Crystal, Space group, System, Method, Result
hexagonal Ga2S3, P6_1, chromium incorporated on the gallium sublattice, "the study of a defect (r2SCAN, against HSE06's band edges)", ΔH_f of the defect at E_F = E_VBM + E_g/2 in its most favorable growth limit 1.30 eV
ordered Mg0.75Cd0.25S, P-43m, chromium incorporated on the magnesium sublattice, "the study of a defect (r2SCAN, against HSE06's band edges)", ΔH_f of the defect at E_F = E_VBM + E_g/2 in its most favorable growth limit 0.91 eV
Sn2Ca2Li2Te5, P-3m1, hydrogen in an interstitial position, "the study of a defect (r2SCAN, against HSE06's band edges)", ΔH_f of the defect at E_F = E_VBM + E_g/2 in its most favorable growth limit 1.70 eV
alpha-Y2Si2O7, P-1, interstitial Ni, "the study of a defect (r2SCAN, against HSE06's band edges)", ΔH_f of the defect at E_F = E_VBM + E_g/2 in its most favorable growth limit 1.67 eV; energy to form the interstitial from its elemental reservoir at a mid-gap Fermi level 1.67 eV
Al2Cu2Te3Se, Pmn2_1, hydrogen in an interstitial position, "the study of a defect (r2SCAN+rVV10, against HSE06's band edges)", ΔH_f of the defect at E_F = E_VBM + E_g/2 in its most favorable growth limit 1.23 eV
ZrO2, P42/nmc, interstitial Zn, "the study of a defect (r2SCAN, against HSE06's band edges)", ΔH_f of the defect at E_F = E_VBM + E_g/2 in its most favorable growth limit 2.01 eV; energy to form the interstitial from its elemental reservoir at a mid-gap Fermi level 2.01 eV
La2SrO4, Fd-3m, nickel in an interstitial position, "the study of a defect (r2SCAN, against HSE06's band edges)", ΔH_f of the defect at E_F = E_VBM + E_g/2 in its most favorable growth limit 2.05 eV; E_f(Ni_i) at E_F = E_VBM + E_g/2 with μ_Ni at its elemental value 2.05 eV
cubic Zn3N2, -, hydrogen in an interstitial position, "the study of a defect (r2SCAN, against HSE06's band edges)", ΔH_f of the defect at E_F = E_VBM + E_g/2 in its most favorable growth limit -0.14 eV